Calculated properties

tetragonal Sr4Zr3HfO12 (No. 123), at 2 GPa by GGA-PBEsol → electron band mass 0.49 m₀